- hexagonal SrCaGa2Sn2 (P63/mmc): r²SCAN volume 27 Å³/atom
- rhombohedral Mg4Rh2CuAu (R-3m): r²SCAN colour CIELAB (L*) 79, colour CIELAB (a*) 8, colour CIELAB (b*) 2, colour CIELAB (C*) 8
- triclinic HgNbSe3 (P1): r²SCAN+rVV10 net magnetic moment 0.0 μB/atom
- rhombohedral HfZrGe2 (R-3m): GGA-PBEsol lowest optical phonon at the zone centre (negative if imaginary) 139.9 cm⁻¹, resistivity from phonons at 300 K (in the basal plane) 32.55 μΩ cm, resistivity from phonons at 300 K (along c) 31.23 μΩ cm, electron-phonon coupling constant λ 0.214, electrons' mean free path at 300 K 11.60 nm
- tetragonal InGa2AlSb4 (I-4): GGA-PBEsol elastic Debye temperature 242.8 K
- rhombohedral MgNbO3 (R3c): r²SCAN formation energy -2.8 eV/atom
- Fr3Rb2(O2)4 (C2/m): r²SCAN+rVV10 mean Bader basin volume (Fr) 41.2 Å³, mean Bader basin volume (Rb) 25.6 Å³, mean Bader basin volume (O) 16.9 Å³
- HfZr2CoCu2Al3 (Amm2): r²SCAN interband ε2 (0.5 eV) 57, interband ε2 (0.75 eV) 39, interband ε2 (1 eV) 34, interband ε2 (1.25 eV) 27, interband ε2 (1.5 eV) 25, interband ε2 (2 eV) 19